[r2SCAN] Ca2CdN2 [I4/mmm]: calcium electric field gradient (Vzz) = 4.83 ×10²¹ V/m², asymmetry parameter of the electric field gradient at Ca = 0.00, magnitude of the Ca quadrupole coupling constant = 4.76 MHz, max. NQR freq. (Ca) = 1.02 MHz, cadmium electric field gradient (Vzz) = -38.7 ×10²¹ V/m², asymmetry parameter of the electric field gradient at Cd = 0.00
[r2SCAN] Ta2V3B2 [C2/m]: magnitude of the B quadrupole coupling constant = 0.277 MHz, max. NQR freq. (B) = 0.141 MHz